DFT results

Task: estimate the r²SCAN+rVV10 result for cubic ordered Hg0.25Cd0.75Te [P-43m].
Answer: one-dimensional rms displacement of Hg atoms at 298 K 0.187 angstrom, one-dimensional rms displacement of Cd atoms at 298 K 0.161 angstrom and one-dimensional rms displacement of Te atoms at 298 K 0.139 angstrom